Compound	Symmetry	System	Method	Remark	Result
Mn6RuIr	P4/m	-	r2SCAN	-	logarithmic derivative of the magnetic moment with respect to volume 0.80; incompressibility K 131 GPa
double perovskite Cs2CuSbBr6	-	-	r2SCAN+rVV10	-	m_e* (DOS) 0.70 mₑ; electron effective density of states (Nc) at 300 K 1.5e+19 cm^-3; energy of the next conduction band above the lowest one 2.24 eV; m_h* 0.38 mₑ; hole density-of-states effective mass 1.1 mₑ; effective density of states in the valence band at 300 K 2.7e+19 cm^-3
Sr2Ga2S5	Pbca	(001) surface, ending in Sr over S, from the bulk band edges	r2SCAN	-	surface electron affinity (EA) 1.55 eV
LaNiGeN	No. 129	-	r2SCAN	-	enthalpy of formation -0.97 eV per atom
Al(110) [Fm-3m]/CsAu(110) [Pm-3m] interface	-	-	r2SCAN+rVV10	this method failed a lab check: work of separation	interface separation energy 1.07 J m⁻²
Al2S3	No. 44	-	HSE06	-	V/N 22.0 Å3/atom
LiAgO2	No. 15	-	r2SCAN	-	enthalpy of formation -0.80 eV per atom
NaY(CN2)2	Pbcn	-	r2SCAN	-	m_e* (DOS) 3.6 mₑ; electron effective density of states (Nc) at 300 K 1.7e+20 cm^-3; energy of the next conduction band above the lowest one 0.00 eV; m_h* 2.4 mₑ; hole density-of-states effective mass 3.3 mₑ; effective density of states in the valence band at 300 K 1.5e+20 cm^-3